First-principles data

Compound & Space group & Case & Theory & Remark & Result \\
\hline
HfRhGa$_{2}$ & Cmcm & - & DFT (r2SCAN) & - & electric field gradient (EFG) V$_{zz}$ at hafnium nuclei -14.2 ×10²¹ V/m²; Hf quadrupolar asymmetry parameter η$_{Q}$ 0.36; absolute value of the nuclear quadrupole coupling constant of hafnium 1159 MHz; frequency of the uppermost Hf NQR line 245 MHz; electric field gradient (EFG) V$_{zz}$ at rhodium nuclei 5.78 ×10²¹ V/m²; Rh quadrupolar asymmetry parameter η$_{Q}$ 0.39 \\
Cu$_{3}$Co(OH)$_{6}$Cl$_{2}$ & C2/m & - & r2SCAN+U & - & energy above hull (E$_{hull}$) 0.0 meV atom⁻¹; mass per unit volume 3.70 g/cc \\
Ti$_{3}$IrO & I4/mcm & - & DFT (r2SCAN) & - & maximum ρλ over the transport axes 25.6 ×10⁻¹⁶ Ω m² \\
Ag$_{2}$BeSiSe$_{4}$ & I$\bar{4}$ & self-trapped hole (STH) & DFT (r2SCAN) & no self-trapped carrier was found & polaron self-trapping energy 0.00 eV \\